According to r2SCAN meta-GGA, Cd substituting for W in D019 WIr3 (P63/mmc) (1 in 6) has a D(E) averaged from about 0.4 eV below to about 0.4 eV above E_F of 0.438 states/eV per atom.

According to HSE06 hybrid DFT, trigonal C8HfSi3W4 (P3m1) (+3% (0001) biaxial strain) has a D(E) averaged from about 0.4 eV below to about 0.4 eV above E_F of 0.337 states/eV per atom.

According to DFT (PBEsol), tetragonal BaO6V4 (P4/mmm) has a D(E) averaged from about 0.4 eV below to about 0.4 eV above E_F of 0.421 states/eV per atom, a G_H of 138.8 GPa, a Young's modulus (Voigt–Reuss–Hill average) of 342.6 GPa, a C11 of 470.9 GPa, a C12 of 106.3 GPa and a C13 of 114.2 GPa.

At the vdW-DF3-opt2 level, hexagonal Bi3OSe3 (P63/m) (remark: doubtful) shows a D(E) averaged from about 0.4 eV below to about 0.4 eV above E_F of 0.324 states/eV per atom.

At the r2SCAN+rVV10 level, tetragonal C5TaTi4 (I4/m) shows a D(E) averaged from about 0.4 eV below to about 0.4 eV above E_F of 0.198 states/eV per atom.

According to MN15-L, triclinic ordered Zr0.5Ti1.5B (P-1) has a D(E) averaged from about 0.4 eV below to about 0.4 eV above E_F of 0.640 states/eV per atom.

At the r2SCAN meta-GGA level, orthorhombic Ge4Hf3 (Cmcm) shows a D(E) averaged from about 0.4 eV below to about 0.4 eV above E_F of 0.350 states/eV per atom.

At the optB86b-vdW level, a vanadium dopant on an aluminum site in 211 MAX phase AlCTi2 (sublattice concentration 1/8) shows a D(E) averaged from about 0.4 eV below to about 0.4 eV above E_F of 0.549 states/eV per atom, a spin polarization near the Fermi level of 5.61 %, a total spin moment m_s of the cell of 2.556 Bohr magnetons and a largest on-site spin moment of 1.506 Bohr magnetons.

According to LDA+U, tetragonal Br6NbV (I4/mmm) has a D(E) averaged from about 0.4 eV below to about 0.4 eV above E_F of 0.626 states/eV per atom and a largest on-site spin moment of 2.538 Bohr magnetons.

According to OFR2, cubic Bi2Ni3Se2 (I213) has a D(E) averaged from about 0.4 eV below to about 0.4 eV above E_F of 0.356 states/eV per atom.

At the r2SCAN meta-GGA level, a manganese dopant on a nickel site (next to 1 Ge, 3 Ni, 6 Ru and 4 Si) in trigonal Ge2Ni5Ru2Si2 (P3m1) (sublattice concentration 1/15) shows a D(E) averaged from about 0.4 eV below to about 0.4 eV above E_F of 0.521 states/eV per atom, a spin polarization near the Fermi level of -9.77 %, a total spin moment m_s of the cell of 4.621 Bohr magnetons and a largest on-site spin moment of 3.412 Bohr magnetons.

At the r2SCAN+D3(BJ)-ATM level, a neutral missing sulfur atom (site 2 of 5) in monoclinic S5Se3TaW3 (Pm) (supercell of 24 atoms) shows a D(E) averaged from about 0.4 eV below to about 0.4 eV above E_F of 0.262 states/eV per atom.

According to r2SCAN meta-GGA, a neutral missing tungsten atom in tetragonal CoTi2W (P4/mmm) (supercell of 32 atoms) has a D(E) averaged from about 0.4 eV below to about 0.4 eV above E_F of 0.871 states/eV per atom, a spin polarization near the Fermi level of 6.93 %, a total spin moment m_s of the cell of 2.742 Bohr magnetons and a largest on-site spin moment of 1.303 Bohr magnetons.

At the r2SCAN meta-GGA level, rhombohedral Cu3PbSn2 (R32) (constrained to the Ir3Sn2Pb lattice) (remark: doubtful) shows a D(E) averaged from about 0.4 eV below to about 0.4 eV above E_F of 0.353 states/eV per atom.

At the DFT (PBEsol) level, orthorhombic MgMnPt2 (Pmmm) (+2.25% axial strain along [110] at fixed cross-section) shows a D(E) averaged from about 0.4 eV below to about 0.4 eV above E_F of 0.388 states/eV per atom, a maximum phonon frequency at Γ (simulation cell) of 304.4 cm⁻¹, a largest on-site spin moment of 3.908 Bohr magnetons, a strain-induced change in total energy of 5.844 meV atom⁻¹ and a uniaxial stress (tension positive) of 5.352 GPa.

At the r2SCAN+SOC level, a neutral missing tantalum atom in rhombohedral Mg4N8Ta3Ti (R-3m) (supercell of 32 atoms) shows a D(E) averaged from about 0.4 eV below to about 0.4 eV above E_F of 0.181 states/eV per atom.

According to r2SCAN+D3(BJ)-ATM, a hafnium dopant on a niobium site in tetragonal Au2Nb (I4/mmm) (sublattice concentration 1/9) has a D(E) averaged from about 0.4 eV below to about 0.4 eV above E_F of 0.613 states/eV per atom.

According to HSE06 hybrid DFT, W5MoN6 (P-6m2) has a D(E) averaged from about 0.4 eV below to about 0.4 eV above E_F of 0.416 states/eV per atom.

According to DFT (PBEsol), trigonal C6Ta3Ti2W (P-3m1) (+0.5% [11-20] uniaxial strain) has a D(E) averaged from about 0.4 eV below to about 0.4 eV above E_F of 0.326 states/eV per atom, a strain-induced change in total energy of 0.434 meV atom⁻¹ and a uniaxial stress (tension positive) of 2.461 GPa.

According to r2SCAN+D3(BJ)-ATM, a zinc dopant on a magnesium site (site 3 of 3) in monoclinic InMg5 (C2/m) (sublattice concentration 1/45) (remark: doubtful) has a D(E) averaged from about 0.4 eV below to about 0.4 eV above E_F of 0.354 states/eV per atom.

At the r2SCAN meta-GGA level, orthorhombic ordered Ta0.5Nb0.5As0.5P0.5 (Imm2) shows a D(E) averaged from about 0.4 eV below to about 0.4 eV above E_F of 0.192 states/eV per atom.

At the HISS level, V substituting for Mn in θ-MnN (I4/mmm) (1 in 16) shows a D(E) averaged from about 0.4 eV below to about 0.4 eV above E_F of 0.168 states/eV per atom, a spin polarization near the Fermi level of 18.07 % and a largest on-site spin moment of 3.966 Bohr magnetons.

At the BEEF-vdW level, a neutral tantalum antisite on the niobium site in tetragonal Co8Nb2TaTi (P-4m2) (supercell of 24 atoms) shows a D(E) averaged from about 0.4 eV below to about 0.4 eV above E_F of 1.559 states/eV per atom, a spin polarization near the Fermi level of -13.62 %, a total spin moment m_s of the cell of 6.415 Bohr magnetons and a largest on-site spin moment of 0.530 Bohr magnetons.

According to HSE06 hybrid DFT, a bismuth dopant on an aluminum site in hexagonal AlC2Ta3 (P63/mmc) (sublattice concentration 1/8) has a D(E) averaged from about 0.4 eV below to about 0.4 eV above E_F of 0.204 states/eV per atom.